Simulation summary

PaIrSe4 (P2/m, #10)
functional: r2SCAN
volume of the unit cell: 154.9 Å³
number of formula units Z: 1

luzonite-type InGa3As4
functional: HSEsol
volume of the unit cell (8 atoms): 188.6 Å³

RhAsTe (Pca2_1, #29)
functional: r2SCAN+rVV10
volume of the unit cell (Z = 4): 236.8 Å³

Ti3Ru2NiGa2Al (Amm2, #38)
functional: PBEsol
volume of the unit cell (Z = 2): 258.0 Å³

spinel Cu2GeO4 (I4_1/amd, #141)
functional: r2SCAN+U+rVV10
volume of the unit cell (28 atoms): 292.6 Å³

Cr3VO6 (P-1, #2)
functional: r2SCAN+U
volume of the unit cell (20 atoms): 196.4 Å³
volume per atom: 9.820 Å³

Hf2ZrNbSi4 (Pmm2, #25)
functional: PET-MAD-S 1.6 (machine-learned potential)
volume of the unit cell (Z = 1): 139.1 Å³
volume per atom: 17.38 Å³

Co2AlPb2 (P-3m1, #164)
functional: r2SCAN+rVV10
volume of the unit cell (5 atoms): 95.14 Å³

InBr (indium monobromide) (Cmcm, #63)
functional: LDA
volume of the unit cell (8 atoms): 228.8 Å³

ZrVSi (P4/nmm, #129)
functional: MACE-MPA-0 (machine-learned potential)
volume of the unit cell (Z = 2): 99.31 Å³

CoAl4 (I4/m)
functional: EAM (force field)
volume of the unit cell: 154.5 Å³
number of formula units Z: 2

Ti2PtNiSi2 (R3m, #160)
functional: PBEsol
volume of the unit cell (hexagonal axes, 18 atoms): 276.6 Å³

Li2TlBiBr6 (R-3, #148)
functional: HSE06
volume of the unit cell (hexagonal axes, Z = 3): 1031 Å³
volume per atom: 34.35 Å³

Mg4La2NdCu4 (Immm, #71)
functional: PBEsol
volume of the unit cell: 476.8 Å³
number of atoms in the cell: 22

LuIr2Ge2 (I4/mmm, #139)
functional: r2SCAN+rVV10
volume of the unit cell (Z = 2): 170.0 Å³

Ni2CuAl2 (C2/c, #15)
functional: r2SCAN
volume of the unit cell: 237.0 Å³
number of formula units Z: 4
volume per atom: 11.85 Å³

Sc2InN3 (P-3m1)
functional: PBEsol
volume of the unit cell: 70.38 Å³
number of atoms in the cell: 6

InAl3As2P2 (Pm)
functional: LAK
volume of the unit cell: 188.0 Å³
number of formula units Z: 1
volume per atom: 23.50 Å³

HfTi2O6 (Pbcn)
functional: r2SCAN+rVV10
volume of the unit cell: 373.3 Å³
number of formula units Z: 4

MoAl5 (P6_322, #182)
functional: r2SCAN+rVV10
volume of the unit cell: 180.8 Å³
number of formula units Z: 2

RuPtCu2Al8 (C222, #21)
functional: PBEsol
volume of the unit cell: 362.8 Å³
number of atoms in the cell: 24

ludwigite-type Ni2FeO2(BO3)
functional: r2SCAN+U
volume of the unit cell (Z = 4): 339.5 Å³

eta-AuSn4 (Ccce)
functional: MACE-MPA-0 (machine-learned potential)
volume of the unit cell (Z = 4): 524.1 Å³

RuNiAl (Cmcm)
functional: PBEsol
volume of the unit cell: 150.5 Å³
number of formula units Z: 4

Tm11S14 (Cm, #8)
functional: r2SCAN
volume of the unit cell: 3354 Å³
number of formula units Z: 6
volume per atom: 22.36 Å³

W2S3Se (Pmm2, #25)
functional: PBE+D3(BJ)
volume of the unit cell (12 atoms): 216.6 Å³
volume per atom: 18.05 Å³

Mg3Dy (Fm-3m, #225)
functional: MACE-MPA-0 (machine-learned potential)
remark: not the ground state
volume of the unit cell (16 atoms): 390.9 Å³
volume per atom: 24.43 Å³

K24Bi7AuCl48 (P-1, #2)
functional: HSEsol
volume of the unit cell: 2514 Å³
number of atoms in the cell: 80

Sr3Y68U2Mo11O144 (P-1, #2)
functional: r2SCAN
volume of the unit cell: 3110 Å³
number of atoms in the cell: 228

Rh3SbTe2 (Cmcm)
functional: r2SCAN+rVV10
volume of the unit cell: 468.0 Å³
number of formula units Z: 4

V2TaNbO8 (C2/m, #12)
functional: PBE
volume of the unit cell: 269.2 Å³
number of formula units Z: 2
volume per atom: 11.22 Å³

K2CaSn2S4 (C2/m)
functional: HSE06
volume of the unit cell: 568.4 Å³
number of formula units Z: 2